Computed values

When monoclinic CdGeI$_4$ [Pm] is calculated with PET-MAD-S 1.6+D3(BJ) (machine-learned potential), the unit cell volume is 641.2 Å³ and the number of formula units Z is 3.

When monoclinic Ba$_5$Mg [C2/m] is calculated with r2SCAN, the unit cell volume (Z = 2) is 694.7 Å³.

When cubic CaAl$_2$La [Fm$\bar{3}$m] is calculated with r2SCAN, the unit cell volume (Z = 4) is 426.1 Å³.

When monoclinic Li$_2$PbNpS$_4$ [P2/m] is calculated with r2SCAN, the unit cell volume (Z = 1) is 175.7 Å³.

We ran r2SCAN on L21 Co$_2$MnGa and found that its unit cell volume (Z = 4) is 182.8 Å³.

We ran HSE06 on trigonal K$_2$Sn$_2$BiSb [P3m1] and found that its unit cell volume (6 atoms) is 227.8 Å³.

We ran r2SCAN on tetragonal Sr$_2$Pt$_4$Sb$_3$As [P$\bar{4}$m2] and found that its unit cell volume (10 atoms) is 226.1 Å³.

When trigonal CuI [P3m1] is calculated with PET-MAD-S 1.6+D3(BJ) (machine-learned potential), the unit cell volume (Z = 6) is 311.2 Å³.

We ran r2SCAN on stannite Cu$_2$CdGeSe$_4$ and found that its unit cell volume (Z = 2) is 369.4 Å³.

We ran optB88-vdW on tetragonal TiAlCu$_2$ [P4mm] and found that its unit cell volume is 55.68 Å³ and its number of atoms in the cell is 4.

When tetragonal Hf$_2$Ni [I4/mcm] is calculated with r2SCAN+rVV10, the unit cell volume is 210.1 Å³, the number of atoms in the cell is 12 and the volume per atom is 17.51 Å³.

We ran r2SCAN+rVV10 on monoclinic CoIr$_2$S$_5$ [P2$_1$/m] and found that its unit cell volume is 270.9 Å³ and its number of atoms in the cell is 16.

When CuPt-ordered InGaP$_2$ is calculated with r2SCAN, the unit cell volume (hexagonal axes) is 275.4 Å³, the number of formula units Z is 3 and the volume per atom is 22.95 Å³.

We ran PBEsol on tetragonal Hf$_3$TaC$_4$ [I4/mmm] and found that its unit cell volume is 189.5 Å³, its number of formula units Z is 2 and its volume per atom is 11.84 Å³.

When tetragonal HfZr$_3$Au$_2$ [P4mm] is calculated with r2SCAN+D3(BJ)-ATM, the unit cell volume is 124.5 Å³ and the number of formula units Z is 1.

When trigonal ScGaN$_2$ [P3m1] is calculated with PET-OMAD-S (machine-learned potential), the unit cell volume is 153.0 Å³ and the number of formula units Z is 3.